Within DFT-PBE, Hf$_2$MoN$_3$ (P$\bar{3}$m1) is found to have a unit cell volume of 67.09 Å³, a number of formula units Z of 1 and a volume per atom of 11.18 Å³. Within rigid-ion Morse (force field), SnSi$_2$O$_6$ (C2) is found to have a unit cell volume of 266.8 Å³, a number of atoms in the cell of 18 and a volume per atom of 14.82 Å³. HfPb$_3$O$_8$ (Immm) was studied in PBEsol0, where its unit cell volume (Z = 2) equals 316.3 Å³ and its volume per atom equals 13.18 Å³. Within DFT-PBEsol, Y6Se5 (C2/m) is found to have a unit cell volume (22 atoms) of 536.4 Å³. Ca$_3$VN$_3$ (Cmcm) was studied in optB88-vdW, where its unit cell volume (28 atoms) equals 445.0 Å³ and its volume per atom equals 15.89 Å³. LiAg$_2$P (Fm$\bar{3}$m) was studied in DFT-PBEsol, where its unit cell volume (Z = 4) equals 242.1 Å³ and its volume per atom equals 15.13 Å³. Within PET-OMat-S (machine-learned potential), Ag4InBi3Sb4 (Pm) is found to have a unit cell volume (12 atoms) of 310.5 Å³ and a volume per atom of 25.88 Å³. Within PET-OMAD-S (machine-learned potential), Cd2Mg3S3Se2 (Imm2) is found to have a unit cell volume of 494.5 Å³ and a number of formula units Z of 2. ZrTaPt$_8$ (Cmmm) was studied in DFT (r2SCAN), where its unit cell volume (Z = 2) equals 319.3 Å³. Within DFT-PBEsol, Ni$_3$Pd$_3$InSn (Pm) is found to have a unit cell volume (Z = 1) of 113.3 Å³ and a volume per atom of 14.17 Å³. TiAgZnAl (F$\bar{4}$3m) was studied in HSE03+SOC, where its unit cell volume equals 254.7 Å³, its number of formula units Z equals 4 and its volume per atom equals 15.92 Å³. Within DFT (r2SCAN), V$_3$Mo$_3$B$_4$ (Amm2) is found to have a unit cell volume of 210.8 Å³, a number of formula units Z of 2 and a volume per atom of 10.54 Å³.